[r2SCAN shifted to the HSE06 gap] RbYbO2 [R-3m]: long-wavelength refractive index = 1.75, optical permittivity ε_opt = 3.06, index of refraction at 589 nm = 1.77, Δn (long-wavelength limit) = 0.066, birefringence value (Δn) at λ = 589 nm = 0.071, Abbe no. = 62
[r2SCAN] NaSmF4 [P1] (remark: 4f moments left out): magnetic moment = 0.00 Bohr magnetons per atom
[r2SCAN] BaIrLa2O8 [P2/m, No. 10]: NN O–O separation = 1.46 Å, Ir–O nearest-neighbor distance = 1.93 Å, La–O nearest-neighbor distance = 2.49 Å, Ba–O nearest-neighbor distance = 2.77 Å
[r2SCAN+rVV10] Cl2HSc [P6_3/mmc, No. 194]: electron effective mass in the ab plane = 4.0 m0, electron mass parallel to the c-axis = 2.5 m0
[r2SCAN] C5Ti6 [P-3m1, No. 164] (remark: the magnetic order is undecided): magnetic moment = 0.00 Bohr magnetons per atom
[rev-vdW-DF2] BSe [R-3m, No. 166]: cell volume per atom = 16.4 A^3/atom
[r2SCAN] MoNiPt6 [P4/mmm]: ρλ figure of merit along the worst transport axis = 24.2 ×10⁻¹⁶ Ω m², transport spin polarization = 14 %
[r2SCAN+rVV10] Br8Sr3Tl2 [C2/m, No. 12]: Sr–Br nearest-neighbor distance = 3.00 Å, Tl–Br nearest-neighbor distance = 3.25 Å
[r2SCAN+rVV10 with dielectric-dependent hybrid r2SCAN band edges] F-43m BP(100) on F-43m GaN(100), fit 2 (remark: this method missed its lab check): conduction band offset (BP relative to GaN) = 0.81 eV
[r2SCAN+rVV10] NbAs(001) on a SiO2(001) (I-42d) substrate: smallest cross-interface atomic separation = 2.17 Å
[r2SCAN+rVV10] AgGaSe2 [P-4m2, No. 115]: band gap pressure coefficient = 49.0 meV/GPa, computed bandgap volume deformation potential α_V = -2.98 eV, computed direct-gap volume deformation potential a_V = -2.98 eV, bulk modulus of elasticity = 60.9 GPa [lab value: AgGaSe2 (chalcopyrite, I-42d): pressure slope of the gap = 53 meV/GPa (300 K), bulk modulus = 65 GPa]
[SevenNet-l3i5 (machine-learned potential)] VSiO2 [R-3m]: softest optical mode frequency at q = 0 (negative if unstable) = 240.2 cm⁻¹
[r2SCAN+U] Sr4Ni3O9 [P321]: valence-band hole effective mass within the ab plane = 20 m0, effective mass of holes in the c direction = 7.1 m0
[r2SCAN] FexMn1−xAl6 (x = 0.75) [Cmcm, No. 63], randomly substituted solid solution: mixing energy = -1.3 meV per atom, interaction parameter Ω = -0.048 eV per shared site, net spin magnetic moment per atom = 0.00 Bohr magnetons per atom, ρ = 3.50 g/cm³, (V − V_Vegard)/V_Vegard = -0.3 %
[r2SCAN+rVV10] As2CuLaNaNi [P-6m2, No. 187], superlattice with a 2 + 2 repeat: cell volume per atom = 19.9 A^3/atom
[r2SCAN] Ca2Pd2Ag [Immm], (011) surface, ending in Ca over Pd: γ_surf = 0.97 J m-2
[r2SCAN + spin-orbit coupling] CdMgS2 [R3m, No. 160], free holes: Seebeck coefficient S at T = 600 K and doping concentration 1e+18 cm⁻³ = 692 μV/K, Seebeck coefficient S at T = 600 K and doping concentration 1e+19 cm⁻³ = 494 μV/K, Seebeck coefficient S at T = 600 K and doping concentration 1e+20 cm⁻³ = 299 μV/K, Seebeck coefficient S at T = 600 K and doping concentration 1e+21 cm⁻³ = 122 μV/K
[r2SCAN] GaP(100)–Pb interface: γ_int = 0.81 J m-2
[r2SCAN] B2CaRu3 [P6/mmm, No. 191]: Bader volume averaged over Ca sites = 12.3 Å3, Bader volume averaged over Ru sites = 16.8 Å3, Bader volume averaged over B sites = 8.1 Å3
[a dielectric-dependent hybrid + spin-orbit coupling] SrTiO3/LaAlO3 heterostructure (substrate: NdGaO3(001)) (remark: this method failed a lab check: barrier for electrons): conduction band offset (LaAlO3 relative to SrTiO3) = 1.732 eV
[the Bethe-Salpeter equation (on r2SCAN's bands, from G0W0's gap)] MgNaScSe3 [R3m, No. 160], gap: G0W0: computed energy of the lowest optically active exciton (with E_g from G0W0) = 3.42 eV
[r2SCAN+U] CaMnF6 [Fm-3m], (111) surface, ending in half a plane of Ca over 3 F: γ_surf = 0.40 J m-2
[r2SCAN+rVV10] CdSe4Zn3 [P-4m2, No. 115], (001) surface, terminated by a half-occupied layer of Zn over Se, Zn, Se and Cd: vertical relaxation of surface zinc (negative towards the centre of the slab) = -1.20 Å
[r2SCAN] Ni3P4Sc2 [P-4m2, No. 115]: mean Bader charge on scandium atoms = 1.64 e, mean Bader charge on nickel atoms = -0.08 e, mean Bader charge on phosphorus atoms = -0.76 e
[r2SCAN] O5Pb3Si [P2_1, No. 4]: shear modulus G = 29 GPa, E = 68 GPa
[r2SCAN] Bi2MgO6Sn [P2_1/c, No. 14]: band gap pressure coefficient = 5.7 meV/GPa, computed bandgap volume deformation potential α_V = -0.84 eV, computed direct-gap volume deformation potential a_V = -2.03 eV, bulk modulus of elasticity = 146 GPa
[r2SCAN+rVV10 with HSE06 band edges] vertical In2Se3-oct/GeI2 heterostructure of monolayers: conduction band offset (In2Se3-oct relative to GeI2) = -1.732 eV
[r2SCAN] Rh2Sc3Sn [P4/mmm, No. 123]: compression modulus = 108 GPa
[r2SCAN] La2MnPt6B [R-3m]: electronic density of states at the Fermi level N(E_F) = 0.36 per eV per atom
[r2SCAN+U+rVV10] Cl4CrNa [C2/c, No. 15]: N_V (300 K) = 6.4e+19 cm^-3, E(VB) − E(VB−1) in the spin channel of the valence-band maximum = 0.07 eV, depth of the opposite-spin valence-band top below the VBM = 0.11 eV
[r2SCAN+rVV10] Ge0.05Te0.85Se0.1 glass (remark: a learned potential made the glass; its conductivities tend to be high): Cahill-Pohl minimum thermal conductivity at 300 K = 0.22 W/(m K), Cahill–Pohl κ_min in the high-temperature limit = 0.22 W/(m K), longitudinal sound velocity v_l = 2.13 km s⁻¹, transverse sound speed c_T = 1.12 km s⁻¹
[r2SCAN] SbSc6Se4 [Cmcm, No. 63]: per-atom electron population of the occupied Se(4p) states = 4.7, centre of gravity of the occupied Se 4p states with respect to the Fermi energy = -5.02 eV